- CoSn4Bi [C2/c]: DFT-r2SCAN energy above hull 197 meV/atom, cohesive energy 3.15 eV/atom, states at Fermi level 0.55 per eV per atom, unenhanced Sommerfeld coefficient 7.80 mJ/(mol K²), density 7.85 g/cm³, formation energy with spin-orbit coupling 0.201 eV/atom
- Zn2GaSiAs4 [I-42m]: DFT-r2SCAN energy above hull 50 meV/atom, cohesive energy 3.00 eV/atom, states at Fermi level 0.36 per eV per atom, unenhanced Sommerfeld coefficient 6.80 mJ/(mol K²), density 5.01 g/cm³
- TaCoNi2 [I4/mmm]: DFT-r2SCAN energy above hull 39 meV/atom, cohesive energy 5.73 eV/atom, states at Fermi level 0.40 per eV per atom, unenhanced Sommerfeld coefficient 3.76 mJ/(mol K²), density 12.29 g/cm³, formation energy with spin-orbit coupling -0.234 eV/atom
- Zr3Zn5 [Amm2]: DFT-r2SCAN energy above hull 116 meV/atom, cohesive energy 3.30 eV/atom, states at Fermi level 0.49 per eV per atom, unenhanced Sommerfeld coefficient 9.20 mJ/(mol K²), density 7.13 g/cm³
- Cu3Au2 [C2/m]: DFT-r2SCAN energy above hull 18 meV/atom, cohesive energy 3.74 eV/atom, states at Fermi level 0.27 per eV per atom, unenhanced Sommerfeld coefficient 3.20 mJ/(mol K²), density 13.83 g/cm³, formation energy with spin-orbit coupling -0.044 eV/atom
- Ti3VPd [Ima2]: DFT-r2SCAN energy above hull 75 meV/atom, cohesive energy 4.77 eV/atom, states at Fermi level 0.83 per eV per atom, unenhanced Sommerfeld coefficient 9.75 mJ/(mol K²), density 6.20 g/cm³
- Au5In [R32]: DFT-r2SCAN energy above hull 0.0 meV/atom, cohesive energy 3.35 eV/atom, states at Fermi level 0.29 per eV per atom, unenhanced Sommerfeld coefficient 4.02 mJ/(mol K²), density 16.85 g/cm³, formation energy with spin-orbit coupling -0.094 eV/atom
- LaPd4Ag [F-43m]: DFT-r2SCAN energy above hull 17 meV/atom, cohesive energy 4.43 eV/atom, states at Fermi level 0.86 per eV per atom, unenhanced Sommerfeld coefficient 12.12 mJ/(mol K²), density 10.12 g/cm³